First-principles data

CaMg₂Bi₂ (P3̄m1, no. 164) was studied in WC, where its cell volume (5 atoms) equals 149.7 Å³.
Ni₂Al (P3̄m1, no. 164) was studied in LDA, where its conventional cell volume equals 65.25 Å³ and its number of formula units Z equals 2.
Within r²SCAN, Cu₂MnTe₂ (F4̄3m, no. 216) is found to have a conventional cell volume (Z = 16) of 1733 Å³.
Hf₃Zr₂TiN₆ (C2/m, no. 12) was studied in r²SCAN, where its conventional cell volume equals 274.5 Å³, its number of formula units Z equals 2 and its volume per atom equals 11.44 Å³.
MgSiF6 (Fm-3m) was studied in MS0, where its cell volume (Z = 4) equals 390.4 Å³.
Ba₂Y₃Se₆ (C2/m, no. 12) was studied in r²SCAN+rVV10, where its unit-cell volume equals 673.0 Å³, its number of atoms in the cell equals 22 and its volume per atom equals 30.59 Å³.
LuAlNb₂O₈ (Cm, no. 8) was studied in GGA-PBE, where its cell volume V equals 328.3 Å³, its number of formula units Z equals 2 and its volume per atom equals 13.68 Å³.
Au₂Cu₈Ge (C2/m, no. 12) was studied in r²SCAN+SOC, where its unit-cell volume (22 atoms) equals 299.1 Å³.